Calculated properties

| crystal | space group | theory | result |
|---|---|---|---|
| TlCmW₂O₈ | C2/c, no. 15 | r2SCAN | volume of the conventional unit cell (48 atoms) 665.8 Å³ |
| hcp hafnium | P6₃/mmc, no. 194 | PET-OMAD-S (machine-learned potential) | volume of the conventional unit cell (2 atoms) 43.43 Å³; volume per atom 21.71 Å³ |
| RuPSe | P21/c | r2SCAN | volume of the conventional unit cell 197.0 Å³; number of atoms in the cell 12 |
| K₃Ac₃ZrS₈ | R3̄m, no. 166 | r2SCAN+rVV10 | volume of the conventional unit cell (hexagonal axes, 45 atoms) 1391 Å³ |
| La2CuZn5 | Amm2 | PBE | volume of the conventional unit cell 319.8 Å³; number of formula units Z 2 |
| Ta₂MoN₅ | P1̄, no. 2 | r2SCAN | volume of the conventional unit cell 401.9 Å³; number of atoms in the cell 32 |
| V₈Al | C2/m, no. 12 | PET-MAD-S 1.6 (machine-learned potential) | volume of the conventional unit cell 247.6 Å³; number of formula units Z 2 |
| SiGeO₄ | I4₁md, no. 109 | PBEsol | volume of the conventional unit cell 207.2 Å³; number of formula units Z 4 |